First-principles data

| crystal | space group | theory | remark | result |
|---|---|---|---|---|
| Fe3Al2B2 | Cmmm, No. 65 | PBEsol | other calculations of this phase find no net moment | net moment 1.96 μB/formula unit |
| Cr3NiAl4 | P4/mmm | r²SCAN | another spin order may be lower | magnetic moment 8.32 μB/formula unit |
| Fe2Ni3 | Immm, No. 71 | PBE | another spin order may be lower | magnetic moment 7.14 μB/formula unit |
| TiFe4Be8 | I4/mmm, No. 139 | r²SCAN | - | total spin moment 7.75 μB per formula unit |
| NaSnN | P6_3mc, No. 186 | r²SCAN | - | magnetic moment 0.00 μB/formula unit |
| CuAu-type MnRh | - | r²SCAN | the magnetic order is undecided | total spin moment 0.00 μB/formula unit |
| HgCdS2 | P-4m2, No. 115 | r²SCAN | - | total spin moment per formula unit 0.00 μB |
| Ga16MoTe7Se32 | I4/m, No. 87 | HSEsol | the magnetic order is undecided | total magnetic moment per formula unit 4.00 μB |
| Cs2Ni3S4 | Fddd, No. 70 | r²SCAN | - | net moment 0.00 μB per formula unit |
| MnPtNi6 | Fm-3m, No. 225 | PBEsol | another spin order may be lower | net moment 7.31 μB per formula unit |
| La7Ir3 | P63mc | r²SCAN | - | magnetic moment 0.00 μB/formula unit |
| Sc2CS | R-3m, No. 166 | r²SCAN | - | total magnetic moment per formula unit 0.00 μB |
| HoOs2Sn2 | I4/mmm, No. 139 | PBEsol | another spin order may be lower | total magnetic moment 3.58 μB per formula unit |
| DyNb2Ga4 | I4/mmm, No. 139 | r²SCAN | 4f moments left out | net magnetic moment per formula unit 0.00 μB |
| Sr3MnBi2O9 | P-3m1 | HSEsol | another spin order may be lower | magnetic moment 3.29 μB/formula unit |
| SrCoO2 | P3_121, No. 152 | r2SCAN+rVV10 | other calculations of this phase find no net moment | magnetic moment per formula unit 3.0 μB |
| BaSb2As | C2, No. 5 | r2SCAN+rVV10 | - | net magnetic moment 0.00 μB per formula unit |
| Li2Mg4Ag2Si3 | Immm | r²SCAN | - | magnetic moment per formula unit 0.00 μB |
| Fe3Pt3SbAs2 | P-62m, No. 189 | PBE | another spin order may be lower | total spin moment 8.14 μB/formula unit |
| diyttrium tritelluride | Fddd, No. 70 | HSE06 | - | net moment 0.00 μB per formula unit |
| NaLiMn2Te4 | Pm, No. 6 | HSE06 | another spin order may be lower | net magnetic moment 8.0 μB per formula unit |
| SrLaCuTiO6 | Pmma, No. 51 | r2SCAN+U | - | net magnetic moment 0.00 μB per formula unit |
| chromium aluminium carbide | R3m, No. 160 | r²SCAN | - | net moment 0.00 μB per formula unit |
| MoNiSi | F-43m, No. 216 | AM05 | another spin order may be lower | magnetic moment per formula unit 1.40 μB |
| Fe5Sn | Cmmm, No. 65 | r2SCAN+rVV10 | - | net magnetic moment per formula unit 13.37 μB |
| Ni3CoO6 | R3, No. 146 | r²SCAN | - | total spin moment 3.0 μB per formula unit |
| Ti2SnO6 | P2/c | r2SCAN+rVV10 | - | magnetic moment 0.00 μB per formula unit |
| Cu2BeGeS4 | I-4 | r²SCAN | - | magnetic moment per formula unit 0.00 μB |
| Cs2InCrI6 | Fm-3m, No. 225 | optPBE-vdW | not the ground state | total magnetic moment per formula unit 3.0 μB |
| NaBiO2 | C2/c, No. 15 | r²SCAN | - | magnetic moment per formula unit 0.00 μB |
| Ti4SnSb2 | I-42d | r²SCAN | - | net magnetic moment per formula unit 0.00 μB |
| NiCu2Ga5 | R-3m, No. 166 | r²SCAN | - | magnetic moment per formula unit 0.00 μB |